{"compound": "FeIr3", "space_group": "No. 139", "method": "SevenNet-l3i5 (machine-learned potential)", "cell volume V [Å³]": 109.9, "number of atoms in the cell": 8}
{"compound": "In2AlGaAs3Sb", "space_group": "No. 25", "method": "PET-MAD-S 1.6 (machine-learned potential)", "cell volume V [Å³]": 215.9, "number of formula units Z": 1}
{"compound": "CsPdHCl6", "space_group": "P-1", "method": "r2SCAN+rVV10", "cell volume V [Å³]": 222.0, "number of formula units Z": 1}
{"compound": "HfTaNbC3", "space_group": "P3m1", "method": "DFT-PBEsol", "cell volume V (6 atoms) [Å³]": 68.31}
{"compound": "Ge5Si2C", "space_group": "No. 156", "method": "DFT-r2SCAN", "cell volume V (8 atoms) [Å³]": 154.6, "volume per atom [Å³]": 19.32}
{"compound": "Cs3Rb4AgF8", "space_group": "No. 12", "method": "DFT-r2SCAN", "cell volume V [Å³]": 746.6, "number of formula units Z": 2}
{"compound": "In2PSb", "space_group": "R3m", "method": "PET-MAD-S 1.6 (machine-learned potential)", "cell volume V (hexagonal axes) [Å³]": 361.5, "number of atoms in the cell": 12, "volume per atom [Å³]": 30.13}
{"compound": "Zn4Te3Se", "space_group": "No. 215", "method": "PET-OMAD-S+D3(BJ) (machine-learned potential)", "cell volume V [Å³]": 204.9, "number of formula units Z": 1}
{"compound": "Ba2NiAlN3", "space_group": "C2/m", "method": "DFT-r2SCAN", "cell volume V [Å³]": 484.1, "number of formula units Z": 4}
{"compound": "Mg2CdZnS4", "space_group": "No. 121", "method": "DFT-HSE06", "cell volume V (16 atoms) [Å³]": 361.9}
{"compound": "SrNiCuSi", "space_group": "No. 160", "method": "DFT-r2SCAN", "cell volume V (hexagonal axes) [Å³]": 226.6, "number of formula units Z": 3}
{"compound": "Au3Cd2", "space_group": "No. 139", "method": "PET-OMAD-S (machine-learned potential)", "remark": "doubtful: it relaxed to a cell whose proportions differ from the given one's by over 8%", "cell volume V [Å³]": 179.0, "number of formula units Z": 2, "volume per atom [Å³]": 17.90}
{"compound": "BaSrSbBr", "space_group": "No. 160", "method": "rev-vdW-DF2", "cell volume V (hexagonal axes, 12 atoms) [Å³]": 480.7}
{"compound": "Cd2SSe", "space_group": "No. 115", "method": "PET-OMat-S (machine-learned potential)", "cell volume V [Å³]": 111.9, "number of atoms in the cell": 4, "volume per atom [Å³]": 27.97}
{"compound": "MnZnTe2", "space_group": "No. 160", "method": "DFT (LDA)", "remark": "not the ground state", "cell volume V (hexagonal axes) [Å³]": 333.3, "number of atoms in the cell": 12, "volume per atom [Å³]": 27.77}
{"compound": "TlHP2O7", "space_group": "P21/c", "method": "r2SCAN+rVV10", "cell volume V [Å³]": 587.0, "number of formula units Z": 4, "volume per atom [Å³]": 13.34}
{"compound": "Ta4Mo", "space_group": "No. 166", "method": "EAM (force field)", "cell volume V (hexagonal axes, 15 atoms) [Å³]": 262.1}
{"compound": "vacancy-ordered double perovskite Cs2TeBr6", "method": "rSCAN", "cell volume V (36 atoms) [Å³]": 1347, "volume per atom [Å³]": 37.43}
{"compound": "GaGe2BiSe5", "space_group": "P3m1", "method": "rev-vdW-DF2", "cell volume V [Å³]": 219.5, "number of formula units Z": 1, "volume per atom [Å³]": 24.39}
{"compound": "EuIrPt", "space_group": "No. 74", "method": "DFT-PBEsol", "cell volume V (12 atoms) [Å³]": 219.4}
{"compound": "Ag9Si2O8(NO3)", "space_group": "P1", "method": "r2SCAN+rVV10", "cell volume V (Z = 1) [Å³]": 311.0}
{"compound": "Ba2Ni2In", "space_group": "R-3m", "method": "PET-OMat-S (machine-learned potential)", "cell volume V (hexagonal axes, Z = 3) [Å³]": 503.7, "volume per atom [Å³]": 33.58}
{"compound": "TiReS2Te2", "space_group": "No. 156", "method": "r2SCAN+D3(BJ)", "cell volume V (6 atoms) [Å³]": 134.0}
{"compound": "SrIn5Pd2", "space_group": "No. 71", "method": "SevenNet-0 (machine-learned potential)", "cell volume V [Å³]": 393.2, "number of formula units Z": 2}
{"compound": "PtNi2B", "space_group": "No. 63", "method": "DFT-r2SCAN", "cell volume V [Å³]": 167.0, "number of formula units Z": 4}
{"compound": "Cd6S2Se3Te", "space_group": "No. 156", "method": "Stillinger-Weber (force field)", "cell volume V (Z = 1) [Å³]": 331.7, "volume per atom [Å³]": 27.64}
{"compound": "HfZrTa2O8", "space_group": "No. 115", "method": "DFT-PBE", "cell volume V [Å³]": 132.5, "number of formula units Z": 1}
{"compound": "VNiSi", "space_group": "No. 216", "method": "PET-OMat-S (machine-learned potential)", "cell volume V (12 atoms) [Å³]": 163.6}
{"compound": "Sr2Pt4ZnSi3", "space_group": "No. 115", "method": "DFT-r2SCAN", "cell volume V (Z = 1) [Å³]": 185.8, "volume per atom [Å³]": 18.58}
{"compound": "ZrCu2Ga", "space_group": "No. 194", "method": "MACE-MPA-0 (machine-learned potential)", "cell volume V (Z = 2) [Å³]": 124.5}
{"compound": "PbFeO3", "space_group": "No. 107", "method": "DFT-r2SCAN", "cell volume V (Z = 4) [Å³]": 242.0, "volume per atom [Å³]": 12.10}
{"compound": "NaCu2VSe4", "space_group": "No. 111", "method": "DFT-r2SCAN", "cell volume V [Å³]": 220.1, "number of atoms in the cell": 8, "volume per atom [Å³]": 27.51}